Calculated properties

compound; space group; case; theory; remark; highest-frequency Γ mode without LO–TO splitting [cm⁻¹]
Ge3Si; P21/m, no. 11; (001)-plane biaxial strain: -1%; LDA; without LO-TO splitting; 486
Cd5ZnSSe5; R3, no. 146; -; PBEsol; without LO-TO splitting; 271
YGe3; Cmcm, no. 63; -; PBEsol; without LO-TO splitting; 252
SrZrO3; Imma; -; r2SCAN; without LO-TO splitting; 798
Pd7Ag; Fm-3m, no. 225; -; r2SCAN; without LO-TO splitting; 224
CsRbAl2S4; C2; -; PBEsol; without LO-TO splitting; 519
AlIn3P4; P-43m, no. 215; under uniaxial strain of -3% in the [111] direction; r2SCAN; without LO-TO splitting; 416
Na2BiSbSe4; Cm, no. 8; -; r2SCAN; without LO-TO splitting; 209
Sr3RhIn3Sn2; P-62m; -; PBEsol; without LO-TO splitting; 152
Sn3Si7; I-4m2, no. 119; under uniaxial strain of +1.5% in the [110] direction; PBEsol; without LO-TO splitting; 457
monoclinic double perovskite Sr2YNbO6; -; -; r2SCANh; without LO-TO splitting; 795
CuBS2; I-42d; -; r2SCAN; without LO-TO splitting; 653